Calculated properties

With HSE06 + spin-orbit coupling, we obtain for p-type carriers in MoLa₂O₆ (space group I-42m) a 600 K Seebeck coefficient when doped to 1e+18 carriers per cubic centimeter of 809 μV/K, a 600 K Seebeck coefficient when doped to 1e+19 carriers per cubic centimeter of 611 μV/K, a 600 K Seebeck coefficient when doped to 1e+20 carriers per cubic centimeter of 412 μV/K and a 600 K Seebeck coefficient when doped to 1e+21 carriers per cubic centimeter of 213 μV/K.
With r2SCAN + spin-orbit coupling, we obtain for electrons in Ca2PtO4 (space group Pbam) a 600 K Seebeck coefficient when doped to 1e+18 carriers per cubic centimeter of -738 μV/K, a 600 K Seebeck coefficient when doped to 1e+19 carriers per cubic centimeter of -540 μV/K, a 600 K Seebeck coefficient when doped to 1e+20 carriers per cubic centimeter of -343 μV/K and a 600 K Seebeck coefficient when doped to 1e+21 carriers per cubic centimeter of -155 μV/K.
With HSE06, we obtain for mobile electrons in L12 Al₃Ho a 600 K Seebeck coefficient when doped to 1e+18 carriers per cubic centimeter of 0 μV/K, a 600 K Seebeck coefficient when doped to 1e+19 carriers per cubic centimeter of 0 μV/K, a 600 K Seebeck coefficient when doped to 1e+20 carriers per cubic centimeter of 0 μV/K and a 600 K Seebeck coefficient when doped to 1e+21 carriers per cubic centimeter of 0 μV/K.
Calculations on electrons in TlPt2S3 (space group P-3m1) with r2SCAN + spin-orbit coupling (remark: The undoped crystal's own electrons and holes change the coefficient by 10 μV/K or more up to 10¹⁸ per cm³ at 900 K, and the second set's often at heavier doping and lower temperature too. Those values hang on the gap, and on giving electrons and holes the same relaxation time. r2SCAN usually makes a gap too narrow. HSE06 gives these bands a gap of 1.51 eV) yield a 600 K Seebeck coefficient when doped to 1e+18 carriers per cubic centimeter of -693 μV/K, a 600 K Seebeck coefficient when doped to 1e+19 carriers per cubic centimeter of -495 μV/K, a 600 K Seebeck coefficient when doped to 1e+20 carriers per cubic centimeter of -300 μV/K and a 600 K Seebeck coefficient when doped to 1e+21 carriers per cubic centimeter of -119 μV/K.
With r2SCAN + spin-orbit coupling, we obtain for p-type carriers in Ga₂ZnSeS₃ (space group P1) a 600 K Seebeck coefficient when doped to 1e+18 carriers per cubic centimeter of 679 μV/K, a 600 K Seebeck coefficient when doped to 1e+19 carriers per cubic centimeter of 482 μV/K, a 600 K Seebeck coefficient when doped to 1e+20 carriers per cubic centimeter of 293 μV/K and a 600 K Seebeck coefficient when doped to 1e+21 carriers per cubic centimeter of 144 μV/K.
With r2SCAN + spin-orbit coupling, we obtain for mobile electrons in BaGe₄O₉ (space group P321) a 600 K Seebeck coefficient when doped to 1e+18 carriers per cubic centimeter of -461 μV/K, a 600 K Seebeck coefficient when doped to 1e+19 carriers per cubic centimeter of -267 μV/K and a 600 K Seebeck coefficient when doped to 1e+20 carriers per cubic centimeter of -102 μV/K.
With r2SCAN + spin-orbit coupling, we obtain for mobile electrons in HfZnN₂ (space group I-42d) a 600 K Seebeck coefficient when doped to 1e+18 carriers per cubic centimeter of -528 μV/K, a 600 K Seebeck coefficient when doped to 1e+19 carriers per cubic centimeter of -331 μV/K, a 600 K Seebeck coefficient when doped to 1e+20 carriers per cubic centimeter of -151 μV/K and a 600 K Seebeck coefficient when doped to 1e+21 carriers per cubic centimeter of -55 μV/K.
Calculations on p-type carriers in Zn₄CdTe₄Se (space group Imm2) with HSE06 + spin-orbit coupling yield a 600 K Seebeck coefficient when doped to 1e+18 carriers per cubic centimeter of 550 μV/K, a 600 K Seebeck coefficient when doped to 1e+19 carriers per cubic centimeter of 355 μV/K, a 600 K Seebeck coefficient when doped to 1e+20 carriers per cubic centimeter of 177 μV/K and a 600 K Seebeck coefficient when doped to 1e+21 carriers per cubic centimeter of 55 μV/K.
Calculations on mobile electrons in cubic antiperovskite Ca₃AsN with HSE06 + spin-orbit coupling yield a 600 K Seebeck coefficient when doped to 1e+18 carriers per cubic centimeter of -524 μV/K, a 600 K Seebeck coefficient when doped to 1e+19 carriers per cubic centimeter of -328 μV/K, a 600 K Seebeck coefficient when doped to 1e+20 carriers per cubic centimeter of -150 μV/K and a 600 K Seebeck coefficient when doped to 1e+21 carriers per cubic centimeter of -39 μV/K.
Calculations on mobile electrons in ScF₃ (space group Pm-3m) with HSE06 + spin-orbit coupling yield a 600 K Seebeck coefficient when doped to 1e+18 carriers per cubic centimeter of -810 μV/K, a 600 K Seebeck coefficient when doped to 1e+19 carriers per cubic centimeter of -611 μV/K, a 600 K Seebeck coefficient when doped to 1e+20 carriers per cubic centimeter of -413 μV/K and a 600 K Seebeck coefficient when doped to 1e+21 carriers per cubic centimeter of -217 μV/K.
Calculations on p-type carriers in MoMgO₄ (space group Cmcm) with HSE06 + spin-orbit coupling yield a 600 K Seebeck coefficient when doped to 1e+18 carriers per cubic centimeter of 665 μV/K, a 600 K Seebeck coefficient when doped to 1e+19 carriers per cubic centimeter of 467 μV/K, a 600 K Seebeck coefficient when doped to 1e+20 carriers per cubic centimeter of 275 μV/K and a 600 K Seebeck coefficient when doped to 1e+21 carriers per cubic centimeter of 116 μV/K.
With r2SCAN + spin-orbit coupling, we obtain for p-type carriers in gamma-TeO₂ (space group P2₁2₁2₁) a 600 K Seebeck coefficient when doped to 1e+18 carriers per cubic centimeter of 768 μV/K, a 600 K Seebeck coefficient when doped to 1e+19 carriers per cubic centimeter of 570 μV/K, a 600 K Seebeck coefficient when doped to 1e+20 carriers per cubic centimeter of 372 μV/K and a 600 K Seebeck coefficient when doped to 1e+21 carriers per cubic centimeter of 177 μV/K.
Calculations on electrons in TbVO4 (space group I41/amd) with HSE06 yield a 600 K Seebeck coefficient when doped to 1e+18 carriers per cubic centimeter of -597 μV/K, a 600 K Seebeck coefficient when doped to 1e+19 carriers per cubic centimeter of -399 μV/K, a 600 K Seebeck coefficient when doped to 1e+20 carriers per cubic centimeter of -209 μV/K and a 600 K Seebeck coefficient when doped to 1e+21 carriers per cubic centimeter of -68 μV/K.
With HSE06 + spin-orbit coupling, we obtain for holes in CuInSiTe4 (space group I-4) a 600 K Seebeck coefficient when doped to 1e+18 carriers per cubic centimeter of 553 μV/K, a 600 K Seebeck coefficient when doped to 1e+19 carriers per cubic centimeter of 363 μV/K, a 600 K Seebeck coefficient when doped to 1e+20 carriers per cubic centimeter of 209 μV/K and a 600 K Seebeck coefficient when doped to 1e+21 carriers per cubic centimeter of 94 μV/K.
With HSE06 + spin-orbit coupling, we obtain for holes in antiperovskite Sr3PbO (space group Pm-3m) a 600 K Seebeck coefficient when doped to 1e+18 carriers per cubic centimeter of 53 μV/K, a 600 K Seebeck coefficient when doped to 1e+19 carriers per cubic centimeter of 105 μV/K and a 600 K Seebeck coefficient when doped to 1e+20 carriers per cubic centimeter of 71 μV/K.
With HSE06 + spin-orbit coupling, we obtain for mobile electrons in ZnSb₂ (space group P2₁/c) a 600 K Seebeck coefficient when doped to 1e+18 carriers per cubic centimeter of -554 μV/K, a 600 K Seebeck coefficient when doped to 1e+19 carriers per cubic centimeter of -363 μV/K, a 600 K Seebeck coefficient when doped to 1e+20 carriers per cubic centimeter of -196 μV/K and a 600 K Seebeck coefficient when doped to 1e+21 carriers per cubic centimeter of -54 μV/K.